* GaOF (P41212): DFT-r2SCAN volume of the unit cell (12 atoms) 133.8 Å³, volume per atom 11.15 Å³
* orthorhombic Sc₂Se₃ (scandium sesquiselenide) (Immm, orthorhombic): LAK volume of the unit cell (10 atoms) 254.1 Å³, volume per atom 25.41 Å³
* trigonal TaHf₂C₂N (P3̄m1, trigonal): DFT-r2SCAN volume of the unit cell 70.35 Å³, number of formula units Z 1
* trigonal Pt₆GeSi₂ (P31m, trigonal): MS2 (remark: doubtful) volume of the unit cell 131.4 Å³, number of atoms in the cell 9, volume per atom 14.60 Å³
* trigonal AgCo (P3̄m1, trigonal): EAM (force field) volume of the unit cell 57.06 Å³, number of formula units Z 2
* tetragonal La₂O₂Te (lanthanum oxytelluride) (I4/mmm, tetragonal): r²SCANh volume of the unit cell 224.2 Å³, number of atoms in the cell 10, volume per atom 22.42 Å³
* trigonal ZrSe₂ (zirconium(IV) selenide) (P3̄m1, trigonal): MACE-MPA-0+D3(BJ) (machine-learned potential) volume of the unit cell (3 atoms) 73.71 Å³
* hexagonal Ga₃AuMg₃Ge₂ (P6̄2m, hexagonal): rVV10 volume of the unit cell 177.3 Å³, number of formula units Z 1, volume per atom 19.70 Å³
* orthorhombic Ag₂PdTe (Cmcm, orthorhombic): DFT-r2SCAN volume of the unit cell (Z = 4) 331.1 Å³, volume per atom 20.69 Å³
* orthorhombic VHfSi₄ (Amm2, orthorhombic): DFT-PBE volume of the unit cell 177.4 Å³, number of formula units Z 2
* monoclinic LaKC₂O₆ (Cm, monoclinic): AM05 volume of the unit cell 272.2 Å³, number of formula units Z 2
* monoclinic Mn₂CsGeI₈ (C2/m, monoclinic): r²SCAN+U+rVV10 volume of the unit cell (Z = 2) 984.0 Å³